compound	space group	theory	remark	result
NbNdCa2O6	Pc	r2SCAN	-	volume of the conventional unit cell 268.2 Å³; number of formula units Z 2
ThAgRbF6	P-6	r2SCAN	-	cell volume (Z = 1) 147.3 Å³; volume per atom 16.37 Å³
Gadox (Gd2O2S)	-	CHGNet 0.3.0 (machine-learned potential)	-	conventional cell volume 86.96 Å³; number of formula units Z 1
Pd2CuAg	P4/mmm	r2SCAN	-	conventional cell volume (Z = 1) 58.52 Å³
Co8NiIr	P3m1	SevenNet-0 (machine-learned potential)	-	unit cell volume 114.5 Å³; number of atoms in the cell 10
Y3ScAg2	P4/mmm	r2SCAN	-	volume of the unit cell 153.6 Å³; number of atoms in the cell 6; volume per atom 25.59 Å³
AlB2-type Ga2Ba	-	PET-OMat-S (machine-learned potential)	-	cell volume V 88.40 Å³; number of atoms in the cell 3
Ba2YTaO6	Fm-3m	HSE06	-	unit-cell volume 602.0 Å³; number of formula units Z 4
MgZn2-type Tc2Th	-	PBEsol	-	cell volume (12 atoms) 225.0 Å³
PbSiGe2	P3m1	PET-MAD-S 1.6 (machine-learned potential)	-	conventional cell volume 317.7 Å³; number of formula units Z 3
Pb3Ge2Sn	P3m1	revPBE+SOC	-	conventional cell volume 220.7 Å³; number of formula units Z 1
AlMo2WN4	Cm	PET-OMAD-S (machine-learned potential)	doubtful: it relaxed to a cell whose proportions differ from the given one's by over 8%	unit-cell volume 187.2 Å³; number of formula units Z 2